First-principles data

compound; space group; functional; reflectance at 450 nm [%]; reflectance at 550 nm [%]; reflectance at 633 nm [%]; reflectance at 650 nm [%]
MgPtAu; Cm; r2SCAN meta-GGA; 53; 56; 60; 60
Ba2PdPt2; C2/c; r2SCAN meta-GGA; 42; 44; 45; 45